First-principles data

formula & space group & case & theory & result \\
\hline
Na$_{4}$ZnP$_{6}$O$_{18}$·6H$_{2}$O & P$\bar{1}$, triclinic & - & r2SCAN meta-GGA & C$_{44}$ 21.8 GPa; C$_{55}$ 15.2 GPa; C$_{66}$ 14.6 GPa; C$_{14}$ -3.2 GPa; C$_{15}$ 3.0 GPa; C$_{16}$ 2.6 GPa \\
RbCrS2 & R3m & -1% biaxial strain in the (10-10) plane & DFT-LDA & V/N 20 Å3/atom \\
LaZr$_{3}$N$_{4}$ & P6$_{3}$/mmc, hexagonal & - & r2SCAN meta-GGA & ⟨q$_{Bader}$⟩(La) 1.41 e; ⟨q$_{Bader}$⟩(Zr) 2.07 e; ⟨q$_{Bader}$⟩(N) -1.90 e \\
ScHf2Co & Pnma & - & r2SCAN meta-GGA & E$_{form}$ -0.1 eV per atom \\